Calculated properties

Within PBEsol, from the elastic constants, La2CoGaO6 (R-3) is found to have a polycrystalline P-wave velocity VP of 5.86 km/s, a polycrystalline transverse sound velocity of 2.54 km/s and a Debye characteristic temperature from elastic data of 366 K.
TaRhBa2O6 (Fm-3m, cubic) was studied in r2SCAN, from the elastic constants, where its polycrystalline P-wave velocity VP equals 6.21 km/s, its polycrystalline transverse sound velocity equals 3.55 km/s and its Debye characteristic temperature from elastic data equals 494 K.